Computed values

## ordered CdTe0.5Se0.5 in R3m, electron transport
r²SCAN + SOC results
remark: The undoped crystal's own electrons and holes change the coefficient by 10 μV/K or more up to 10¹⁸ per cm³ at 900 K, and the second set's often at heavier doping and lower temperature too. Those values hang on the gap, and on giving electrons and holes the same relaxation time. r2SCAN usually makes a gap too narrow. HSE06 gives these bands a gap of 0.77 eV
highest power factor over relaxation time (300 K): 1.1 ×10¹⁰ W/(m K² s)
highest power factor over relaxation time (600 K): 3.1 ×10¹⁰ W/(m K² s)
highest power factor over relaxation time (900 K): 5.9 ×10¹⁰ W/(m K² s)

## Ag7Al in Fmmm
r2SCAN results
density of states within about 0.2 eV of the Fermi level: 0.271 states/eV per atom

## Pt6Cu5 in P1
r2SCAN results
resistivity times mean free path along worst axis: 20.9 ×10⁻¹⁶ Ω m²

## cubic Ge(110) with a cubic RbBr(110) overlayer, coincidence cell 2
r²SCAN+rVV10 results
work of separation: 0.364 J/m²
shortest distance across: 2.63 Å
interface dipole: -1.80 eV

## Mg8Ir2Zn in C2/m
r2SCAN results
calculated band gap: 0.00 eV

## Hf4N5 in I4/m
r2SCAN results
colour CIELAB (L*): 51
colour CIELAB (a*): -2
colour CIELAB (b*): -18
colour CIELAB (C*): 18

## Na3NbO4 in P2/c
r2SCAN results
hole mass (at 8° from the normal to the ab plane): 2.6 m_e
hole mass (at 8° from a): 3.9 m_e

## LiScAs2O7 in C2
r2SCAN results
mean Bader charge (Li): 0.93 e
mean Bader charge (Sc): 2.19 e
mean Bader charge (As): 2.89 e
mean Bader charge (O): -1.27 e

## Y2Pd3Al5 in Cmc2_1
r2SCAN results
states at the Fermi level per eV per atom of its element (Y 4d): 0.66
states at the Fermi level per eV per atom of its element (Pd 4d): 0.14
states at the Fermi level per eV per atom of its element (Al 3p): 0.34

## SrHfTaIr2 in I-4m2
r2SCAN results
field gradient Vzz (Ta): 21.2 ×10²¹ V/m²
field gradient's asymmetry (Ta): 0.00
quadrupole coupling size (Ta): 1629 MHz
highest NQR line (Ta): 349 MHz

## ordered HgS0.375Se0.625 in R3m
r2SCAN results
remark: without LO-TO splitting
top optical phonon: 266 cm-1

## Y2Pd3CuSi4 in P-4m2
r2SCAN results
field gradient Vzz (Y): 3.14 ×10²¹ V/m²
field gradient's asymmetry (Y): 0.22
field gradient Vzz (Cu): -0.61 ×10²¹ V/m²
field gradient's asymmetry (Cu): 0.00
quadrupole coupling size (Cu): 3.22 MHz
highest NQR line (Cu): 1.61 MHz

## KSnVTe4 in Pm
r²SCAN+rVV10 results
mean Bader basin volume (K): 23.2 Å³
mean Bader basin volume (Sn): 20.6 Å³
mean Bader basin volume (V): 12.2 Å³
mean Bader basin volume (Te): 42.9 Å³

## Sr2CaNAs in Imma, carbon dopant on an arsenic site (C_{As}), 1 in 6
r2SCAN results
remark: doubtful
largest spin moment on one atom: 0.738 μB

## Cs3AcV2O8 in P-3m1
r2SCAN results
electron mass (in the ab plane): 1.3 m_e
electron mass (along c): 2.2 m_e

## Y7AuSe5 in Cmcm
r²SCAN+rVV10 results
resistivity times mean free path along worst axis: 38.4 ×10⁻¹⁶ Ω m²

## RaLaFeO4 in I4mm
r²SCAN+U results
distance to the next valence band of its spin: 0.30 eV

## Cs2YPaSe4 in P2/m
r²SCAN+rVV10 results
calculated band gap with spin-orbit coupling: 0.00 eV

## YMnGe in Pnma
r2SCAN results
nearest neighbours (Mn–Ge): 2.61 Å
nearest neighbours (Y–Ge): 2.99 Å

## MgGeSb2 in I-42d
RPBE results
adsorption energy of CO by RPBE: -0.27 eV

## triclinic Nb2Se9(001) with a cubic Cu3Au(100) overlayer
r²SCAN+rVV10 results
remark: this method failed a lab check: work of separation
work of separation: 2.04 J/m²

## YTeBr in Pmmn, nanosheet, 2 layers
HSE06+D3 results
mean distance to the nearest neighbour: 2.888 Å
height between the outermost atoms: 14.36 Å
mean spacing of the layers: 8.225 Å

## Ba4PdTi2O10 in Cmce
r2SCAN results
mean Bader charge (Ba): 1.60 e
mean Bader charge (Pd): 1.36 e
mean Bader charge (Ti): 2.27 e
mean Bader charge (O): -1.23 e

## MgAu6Ge in P4/mmm
r2SCAN results
field gradient Vzz (Mg): -0.04 ×10²¹ V/m²
field gradient Vzz (Ge): 1.71 ×10²¹ V/m²
field gradient's asymmetry (Ge): 0.00
quadrupole coupling size (Ge): 8.11 MHz
highest NQR line (Ge): 1.35 MHz

## Cd3N2 in P6_3/mmc
PBEsol results
energy of formation: 0.52 eV/atom
expt.: Cd3N2 (Sc2O3 type, Ia-3): formation enthalpy = 38.6 kcal/mol (298 K)

## BaCrS2(001) surface in P4/nmm, S termination above Ba
r2SCAN results
work function: 3.07 eV

## BaMgInAl2(011) surface in Imm2, Ba termination above Al
r2SCAN results
work function: 1.90 eV

## BaLaFeSnO6 in Pc, on the lattice of SrLaFeSnO6
vdW-DF-cx results
largest spin moment on one atom: 3.982 μB

## Cd3STe2 in P3m1
M06-SX results
calculated band gap: 1.01 eV

## V2NiGe in P2_1/m
r2SCAN results
plasma frequency: 2.69 eV
rms Fermi velocity: 2.48 ×10⁵ m/s
resistivity times mean free path: 18.8 ×10⁻¹⁶ Ω m²
lowest plasma frequency: 1.87 eV
highest plasma frequency: 3.35 eV
resistivity times mean free path along best axis: 13.1 ×10⁻¹⁶ Ω m²

## NaLi2CrF6 in R-3
MS1 results
remark: doubtful: it includes the strain energy of another functional's geometry
energy of formation: -2.92 eV/atom

## MnNb6O4 in P4/mmm
PBEsol results
density: 7.86 g/cm³
energy above competing phases: 97 meV/atom
states at Fermi level: 0.54 per eV per atom